Calculated properties

Crystal; Space group; Theory; Result
Ba2Sr6IrPd; Fm-3m; r2SCAN; "first-neighbor distance r(Sr–Ir) 2.98 Å; first-neighbor distance r(Sr–Pd) 3.12 Å; first-neighbor distance r(Ba–Sr) 4.31 Å"
rhombohedral AgFe3(SO4)2(OH)6; R-3m, #166; r2SCAN+U; largest local spin moment inside an integration sphere 4.05 Bohr magnetons